At the r2SCAN+DMFT at 300 K with a fixed double counting level, kagome Fe₃Sn₂ (#166) (double counting: fixed, bands: r2scan, kelvin: 300) shows a percentage of magnetic-ion-derived states at the poorer edge of the DMFT gap E_g, reported as 0 if E_g is zero or set by a wide band of 0.00 %.

According to r2SCAN+DMFT at 600 K with a fixed double counting, C15 TiCo₂ (double counting: fixed, kelvin: 600) has a percentage of magnetic-ion-derived states at the poorer edge of the DMFT gap E_g, reported as 0 if E_g is zero or set by a wide band of 0.00 %.

At the PBEsol+DMFT at 600 K with a fixed double counting level, hexagonal Ti-Mn compound TiMn₂ (#194) (double counting: fixed, bands: pbesol, kelvin: 600) shows a percentage of magnetic-ion-derived states at the poorer edge of the DMFT gap E_g, reported as 0 if E_g is zero or set by a wide band of 0.00 % and an average long-lived magnetic moment of the Mn atoms from DMFT of 0.94 μ_B.

At the PBEsol+DMFT at 600 K with a fixed double counting level, cubic Fe-Al compound FeAl₁₂ (#204) shows a percentage of magnetic-ion-derived states at the poorer edge of the DMFT gap E_g, reported as 0 if E_g is zero or set by a wide band of 0.00 %.

At the PBEsol+DMFT at 600 K with a fixed double counting level, D019 Co₃Pt (double counting: fixed, kelvin: 600) shows a percentage of magnetic-ion-derived states at the poorer edge of the DMFT gap E_g, reported as 0 if E_g is zero or set by a wide band of 0.00 % and an average long-lived magnetic moment of the Co atoms from DMFT of 1.00 μ_B.

At the r2SCAN+DMFT at 600 K with a fixed double counting level, tetragonal hafnium manganese phosphide (HfMn₄P₂) (#136) (double counting: fixed, bands: r2scan, kelvin: 600) shows a percentage of magnetic-ion-derived states at the poorer edge of the DMFT gap E_g, reported as 0 if E_g is zero or set by a wide band of 0.00 %.

At the r2SCAN+DMFT at 600 K level, CaNbO3 (R3c) (double counting: following, bands: r2scan, kelvin: 600) shows a percentage of magnetic-ion-derived states at the poorer edge of the DMFT gap E_g, reported as 0 if E_g is zero or set by a wide band of 0.00 %.

At the r2SCAN+DMFT at 600 K with a fixed double counting level, Hg6Ti2VS6 (R-3) (double counting: fixed, bands: r2scan, kelvin: 600) shows a percentage of magnetic-ion-derived states at the poorer edge of the DMFT gap E_g, reported as 0 if E_g is zero or set by a wide band of 0.00 %.

According to PBEsol+DMFT at 600 K with a fixed double counting, tetragonal Ca-Sc-Rh compound CaSc₂Rh₃ (#123) has a percentage of magnetic-ion-derived states at the poorer edge of the DMFT gap E_g, reported as 0 if E_g is zero or set by a wide band of 0.00 %.

According to r2SCAN+DMFT at 600 K with a fixed double counting, tetragonal Zr₃Ti₂Fe₂Pd₄Sn₅ (#137) (double counting: fixed, bands: r2scan, kelvin: 600) has a percentage of magnetic-ion-derived states at the poorer edge of the DMFT gap E_g, reported as 0 if E_g is zero or set by a wide band of 0.00 %.

According to PBEsol+DMFT at 600 K with a fixed double counting, ScNb3Fe8 (P-3m1) has a percentage of magnetic-ion-derived states at the poorer edge of the DMFT gap E_g, reported as 0 if E_g is zero or set by a wide band of 0.00 %.

At the r2SCAN+DMFT at 600 K with no U on the anions level, tetragonal scandium iridium oxide (Sc₂IrO₆) (#136) (double counting: following, bands: r2scan, kelvin: 600) shows a percentage of magnetic-ion-derived states at the poorer edge of the DMFT gap E_g, reported as 0 if E_g is zero or set by a wide band of 0.00 %.